DFT results

We ran the RPA on formation and cohesion (on r2SCAN's orbitals) on orthorhombic SrCaMgP2 (space group Cmc2_1) and found that its RPA atomization energy per atom is 3.47 eV/atom and its RPA formation energy is -1.24 eV/atom.

We ran r2SCAN on tetragonal Sr2Cu4Ga3Sn (space group P-4m2) and found that its product of resistivity and electron mean free path along the least favourable axis is 62.1 ×10⁻¹⁶ Ω m².

When orthorhombic La2Co2GaC (space group Immm) is calculated with r2SCAN, the volume is 18.9 A^3/atom.

We ran r2SCAN+U on monoclinic Sr2Co(CO3)F5 (space group P2_1/c) and found that its energy spacing of the two uppermost valence bands is 0.00 eV.

We ran r2SCAN on BaPd(SeO3)2 (space group C2/c) and found that its mean atoms-in-molecules (AIM) basin volume for Ba is 25.6 Å³, its mean atoms-in-molecules (AIM) basin volume for Pd is 18.0 Å³, its mean atoms-in-molecules (AIM) basin volume for Se is 15.6 Å³ and its mean atoms-in-molecules (AIM) basin volume for O is 16.1 Å³.

We ran AM05 on orthorhombic Sr3Sn2O7 (space group Cmmm) and found that its theoretical lowest direct bandgap is 2.240 eV.

We ran SCAN on CaFe2O4-type BaLa2O4 and found that its crystal density is 6.38 g/cm3.

When the point defect V_O in trigonal Bi2Mg4O9 (space group P-3c1) (on the 12g position, fractional coordinates 0.03, 0.37, 0.92) is calculated with r2SCAN with HSE06 band edges (remark: further charges may be stable), the charge-state transition level (2+/+) referenced to the VBM is 1.17 eV, the charge-state transition level (2+/+) under the CBM is 1.68 eV, the charge-state transition level (+/0) referenced to the VBM is 1.76 eV and the charge-state transition level (+/0) under the CBM is 1.09 eV.

When hexagonal Cs3Fe2F9 (space group P6_3/mmc) is calculated with r2SCAN+U, the asymptotic Curie temperature is 9.0 K.

When pyrochlore Y2Ti2O7 (space group Fd-3m) (single point on the r2SCAN geometry) is calculated with DD-r2SCANH with spin-orbit coupling, the theoretical VBM–CBM gap is 4.96 eV.

We ran r2SCAN on Sc3TiNb4N (space group P4/mmm) and found that its net magnetization is 0.00 μB per atom.

When orthorhombic SrPd2As (space group Pnma) is calculated with r2SCAN, the mean atoms-in-molecules (AIM) basin volume for Sr is 17.7 Å³, the mean atoms-in-molecules (AIM) basin volume for Pd is 21.1 Å³ and the mean atoms-in-molecules (AIM) basin volume for As is 20.1 Å³.

When tetragonal SnSiSe4 (space group I-42m) is calculated with G0W0 with spin-orbit coupling, the theoretical VBM–CBM gap is 1.48 eV.

We ran r2SCAN+rVV10 on the cubic HfO2(110)/body-centered cubic Mo(110) interface (remark: it rests on a soft mode; an idealized interface; this method failed its lab check) and found that its static (relaxed-ion) inverse interfacial capacitance is -1.3 m²/F and its added EOT (electronic + ionic response) is -0.5 Å.

When tetragonal Nb2CoIrSi2 (space group P-4m2) (1/1 superlattice) is calculated with HSE06, the crystal density is 8.691 g/cm3, the average distance from each atom to its closest neighbor is 2.445 Å, the lattice parameter a is 4.041 Å, the unit-cell edge length c is 5.769 Å, the average nearest-neighbor distance around Co (CN = 8) is 2.443 Å and the average nearest-neighbor distance around Ir (CN = 8) is 2.524 Å.

When orthorhombic HgZnTe2 (space group Pna2_1) is calculated with r2SCAN+rVV10, the lattice thermal conductivity along the a axis at 300 K from the Boltzmann transport equation with r2SCAN is 0.82 W/mK, the lattice thermal conductivity along the b axis at 300 K (BTE, r2SCAN) is 0.89 W/mK, the c-axis lattice thermal conductivity at 300 K from the Boltzmann transport equation with r2SCAN is 0.98 W/mK, the thermal-conductivity-weighted median phonon mean free path at 300 K from r2SCAN BTE calculations is 41.9 nm, the directionally averaged lattice thermal conductivity κ_l at 300 K for a monoisotopic composition (Peierls–Boltzmann equation, r2SCAN) is 0.90 W/mK and the fractional four-phonon contribution to the inverse lifetime of heat-carrying phonons at 300 K from Boltzmann transport theory at the r2SCAN level is 27.0 %.

We ran r2SCAN on a neutral Zn vacancy (site 6 of 7) in Zn7S5SeTe (space group R3m) (42-atom cell) and found that its avg. 1NN radial relaxation around the defect (+ outward, − inward) is -0.014 Å and its displacement d_max of the most displaced host atom is 0.173 Å.

When tetragonal Cs2MnI2Br4 (space group I4/mmm) is calculated with r2SCAN+U+rVV10, the EFG V_zz (Br) is 32.0 ×10²¹ V/m², the asymmetry parameter of the electric field gradient at Br is 0.07, the size of the Br NMR quadrupolar coupling C_Q is 239 MHz and the maximum bromine nuclear quadrupole resonance (NQR) frequency is 120 MHz.

When tetragonal Ni3Al4 (space group I4/mmm) is calculated with r2SCAN, the ΔE_f is -0.62 eV/atom.

We ran r2SCAN+U on monoclinic Mn2(PO4)F (space group C2/c) and found that its EFG V_zz (P) is 0.43 ×10²¹ V/m², its asymmetry parameter of the electric field gradient at P is 0.72, its EFG V_zz (F) is 3.05 ×10²¹ V/m² and its asymmetry parameter of the electric field gradient at F is 0.40.

We ran PBEsol on K4Li2AlGaP4 (space group I222) and found that its volume is 22.6 A^3/atom.

We ran r2SCAN with HSE06 band edges on S on F's site in rutile MgF2 (space group P42/mnm) (remark: further charges may be stable) and found that its zero-phonon transition energy for hole capture by the q = -1 defect is 5.68 eV, its relaxation energy for hole capture in charge state -1 is 2.07 eV, its mean phonon energy ħω for hole capture at q = -1 is 45 meV, its lower bound on the Huang–Rhys factor S for hole capture in charge state -1 is 46.4, its crossing-point barrier for nonradiative multiphonon hole capture by the center in charge state -1 is 1.57 eV and its luminescence band maximum for radiative capture of a hole by the defect with charge -1 is 3.61 eV.

When orthorhombic Sc3InO6 (space group Ibca) is calculated with r2SCAN, the net magnetization is 0.00 μB per atom.

We ran HSE06 on Ce4ZnSe3 (space group Pm-3m) and found that its theoretical VBM–CBM gap is 0.00 eV.

We ran r2SCAN+U on Tl2CoGeO6 (space group R3) and found that its m_h (∥ ab) is 2.3 mₑ and its m_h* (∥ c) is 4.1 mₑ.

We ran r2SCAN+rVV10 on a-Al0.62Y0.21Hf0.17O1.585 (remark: a learned potential made the glass) and found that its volumetric mass density is 4.95 g/cm3.

When BaCd2SbAs (space group P3m1) is calculated with r2SCAN+rVV10, the reflectance dip wavelength is 490 nm and the reflectance at the dip minimum is 40 %.

When a neutral Cd vacancy in Cd3Te2S (space group Fdd2) (Cd-rich) is calculated with r2SCAN+rVV10, the formation energy E_f is 2.76 eV.

We ran r2SCAN on the Mg 2p core level of wolframite-type MgMoO4 (space group P2/c) (reference: magnesium, in space group 194) and found that its BE relative to the VBM is 47.88 eV, its BE shift is -1.62 eV, its initial-state core-level shift is -3.69 eV and its core-level shift due to final-state effects is 2.07 eV.

We ran GAM on the point defect W_Nb in monoclinic Ta5Nb2MoC8 (space group C2/m) (1 out of 4) (remark: doubtful: it includes the strain energy of another functional's geometry) and found that its substitution energy is 1.58 eV.

Measurements on TiF4 (Pnma) find a cohesive energy of 5.06 eV per atom (heats of formation) and a density of 2.798 g/cm³ (293.7 K). We ran r2SCAN+rVV10 on orthorhombic TiF4 (space group Pnma) and found that its convex hull distance ΔE_hull is 9 meV atom⁻¹, its cohesive energy E_c is 5.34 eV/atom and its crystal density is 3.07 g/cm3.

When orthorhombic Sr2PtZn (space group Amm2) is calculated with r2SCAN, the B_0 is 38 GPa.